| crystal | space group | method | result |
|---|---|---|---|
| BaPdZnIn | R3m | r2SCAN+SOC | unit-cell volume (hexagonal axes, 12 atoms) 322.4 Å³ |
| Pt2CuAl6 | P-3m1 | PET-MAD-S 1.6 (machine-learned potential) | unit-cell volume (Z = 1) 151.6 Å³; volume per atom 16.84 Å³ |
| Ni4Se3O | I-42m | r2SCAN | unit-cell volume 251.8 Å³; number of atoms in the cell 16 |
| Rb3K3OSe2 | Fmm2 | SevenNet-0 (machine-learned potential) | unit-cell volume 1167 Å³; number of atoms in the cell 36 |